Calculated properties

1L-PtTeS/1L-MoSeS by r2SCAN+rVV10 with HSE06 band edges (remark: this method failed a lab check: barrier for holes) → hole barrier from the lower sheet into the upper 0.129 eV
1L-Mo₀.₂₅W₀.₇₅Se₂/1L-MoSSe by r2SCAN+rVV10 with HSE06 band edges (remark: this method failed a lab check: barrier for holes) → hole barrier from the lower sheet into the upper -0.254 eV
ZrS2 on HfS2 by r2SCAN+rVV10 with HSE06 band edges (remark: this method failed a lab check: barrier for holes) → hole barrier from the lower sheet into the upper 0.107 eV
1L-InSe/1L-WSTe by r2SCAN+rVV10 with HSE06 band edges (remark: this method failed a lab check: barrier for holes) → hole barrier from the lower sheet into the upper 1.758 eV
1L-ZrSeS/1L-MoSeTe by r2SCAN+rVV10 with HSE06 band edges (remark: unreliable, as it has next to no gap; this method failed a lab check: barrier for holes) → hole barrier from the lower sheet into the upper 1.11 eV
MoSSe on PtSSe by r2SCAN+rVV10 with HSE06 band edges (remark: this method failed a lab check: barrier for holes) → hole barrier from the lower sheet into the upper -0.388 eV